Calculated properties

RbKH2In2B2P4O18 in P1 / PBEsol+D3(BJ) / conventional cell volume 353.7 Å³ / number of formula units Z 1 / volume per atom 11.79 Å³
Ca3Al2O6 (tricalcium aluminate) in R-3 / HSE / conventional cell volume (hexagonal axes, Z = 9) 1361 Å³
TaWMo2N4 in P3m1 / PET-MAD-S 1.6 (machine-learned potential) / conventional cell volume (Z = 1) 97.47 Å³ / volume per atom 12.18 Å³
SiTe (silicon monotelluride) in Cmc21 / vdW-DF-cx / conventional cell volume 1748 Å³ / number of formula units Z 32
Mn2Fe4PdNi5 in Pmm2 / GGA-PBEsol / conventional cell volume (12 atoms) 134.9 Å³
LaPtSi3 in I4mm / r²SCAN / conventional cell volume (10 atoms) 183.9 Å³
InAl3O6 in R3 / GGA-PBEsol / conventional cell volume (hexagonal axes) 284.4 Å³ / number of formula units Z 3
Na2LiAu3C6 in R32 / LDA / conventional cell volume (hexagonal axes) 626.7 Å³ / number of atoms in the cell 36